Calculations on orthorhombic C7H3NO4Zn (space group Pna2_1) with r²SCAN+rVV10 shifted to the HSE06 gap yield an index of refraction along a at a wavelength of 589 nm of 1.64, an index of refraction for b-polarized light (589 nm) of 1.82 and a refractive index n_c at 589 nm of 1.87.